Simulation summary

Crystal; Symmetry; System; Theory; Average volume per atom [Å^3/atom]
trigonal MgIr2Sn2; P-3m1, no. 164; +1.5% biaxial strain parallel to (11-20); HISS+SOC; 18.7
monoclinic SrCa2Sn4; C2/c, no. 15; -; DFT (r2SCAN); 30.6
cubic Ra2ZnWO6; Fm-3m, no. 225; -; DFT (r2SCAN); 14.0
tetragonal LaNiIrGe2; I-4m2, no. 119; -; DFT (r2SCAN); 18.2
trigonal FePdIrO6; P-31c, no. 163; -; r2SCAN+U; 10.4
cubic Rb2PaHfTe6; Fm-3m, no. 225; -; r2SCAN+rVV10; 38.1
monoclinic MgTi2N3; C2/m, no. 12; -; DFT (r2SCAN); 9.6
monoclinic CuGeF4; C2/c, no. 15; 9 GPa; DFT (r2SCAN); 11.7